DFT results

trigonal YbZn₂Sb₂ (P3̄m1) | r2SCAN | net moment 0.00 μB/atom
orthorhombic Pb₁₅CdZr₁₆O₄₈ (Imm2) | HSE06 | net moment 0.00 μB/atom
tetragonal CoPd₃ (I4/mmm) | HISS | net moment 0.79 μB/atom; vs expt.: CoPd3 (phase not stated): saturation moment per atom = 0.85 μB (extrapolated to 0 K and infinite field, magnetic induction)
MgCd2MnTe4 (Pmm2) | r²SCAN+rVV10 | net moment 0.00 μB/atom
orthorhombic TiCuAl (Amm2) | r2SCAN | net moment 0.43 μB/atom
CaCuF4 (I4/mcm) | r²SCAN+U | net moment 0.00 μB/atom
rhombohedral MoTlF₆ (R3̄) | MS-B86bl | net moment 0.12 μB/atom
tetragonal CoPd₄Zn (P4/mmm), 6 GPa | r2SCAN (remark: doubtful: the cell isn't fully relaxed) | net moment 0.48 μB/atom
V5B6 (Cmmm) | r2SCAN | net moment 0.00 μB/atom
CsV2Br8 (P-1) | r²SCAN+U+rVV10 | net moment 0.27 μB/atom
BaCrS2 (P4/nmm) | WC | net moment 0.99 μB/atom
orthorhombic CuCrO₄ (Cmcm) | HSE06 | net moment 0.00 μB/atom
monoclinic RaMn₂O(PO₄)₂ (C2) | r²SCAN+U | net moment 0.57 μB/atom
LiFe2TcO6 (P1) | r²SCAN+U | net moment 0.20 μB/atom
Mn3Ge (P63/mmc) | r2SCAN | net moment 2.60 μB/atom; vs expt.: Mn3Ge (D0_22, I4/mmm): saturation moment per atom = 0.23 μB (298 K, composition Mn3.4Ge)
orthorhombic Sc₂CrIrO₈ (Cmmm) | r2SCAN | net moment 0.00 μB/atom